Simulation summary

PtBa<sub>4</sub>Sb<sub>2</sub> (space group I-42d, no. 122) | r2SCAN+rVV10 | total spin moment 0.00 μB per formula unit
BiAg<sub>2</sub>Y<sub>5</sub> (space group I4/mcm, no. 140) | r2SCAN+rVV10 | total magnetic moment 0.00 μB per formula unit
BaC<sub>4</sub>O<sub>4</sub> (space group I4/mcm, no. 140) | HSEsol | total spin moment per formula unit 0.00 μB
AlCo<sub>3</sub>Y<sub>3</sub> (space group Cmcm, no. 63) | r2SCAN meta-GGA | magnetic moment 2.7 μB per formula unit
ScOBr (space group Cmcm, no. 63) | r2SCAN+rVV10 | magnetic moment per formula unit 0.00 μB
RhBa<sub>2</sub>NaO<sub>6</sub> (space group Imm2, no. 44) | r2SCAN meta-GGA | total moment μ<sub>tot</sub> 0.00 μB per formula unit
Mg<sub>4</sub>Na<sub>3</sub>RbF<sub>12</sub> (space group Im-3, no. 204) | r2SCAN meta-GGA | total magnetic moment 0.00 μB per formula unit
ZrP2S7 (space group C2) | r2SCAN+rVV10 | magnetic moment per formula unit 0.00 μB
SnHgEr (space group P6<sub>3</sub>mc, no. 186) | r2SCAN meta-GGA (remark: 4f moments left out) | total magnetic moment per formula unit 0.00 μB
TaZrSc<sub>2</sub>N<sub>5</sub> (space group P6<sub>3</sub>/mmc, no. 194) | r2SCAN meta-GGA | M<sub>tot</sub> per f.u. 0.00 μB
CaPtSi (space group Pnma) | r2SCAN meta-GGA | net magnetic moment 0.00 μB per formula unit
Na3Cr2H9 (space group R3) | r2SCAN meta-GGA | M<sub>tot</sub> per f.u. 6.00 μB
La<sub>2</sub>NiO<sub>4</sub>HF (space group Ama2, no. 40) | r2SCAN+U | total magnetic moment 0.00 μB per formula unit
TiHf<sub>3</sub>N<sub>5</sub> (space group Cmcm, no. 63) | r2SCAN meta-GGA | total spin moment 0.00 μB/formula unit
Mg24Zn7BeTe32 (space group P-43m) | HSEsol | total magnetic moment 0.00 μB per formula unit
VErO<sub>4</sub> (space group I4<sub>1</sub>/a, no. 88) | HISS (remark: other calculations of this phase find no net moment) | total spin moment per formula unit 3.0 μB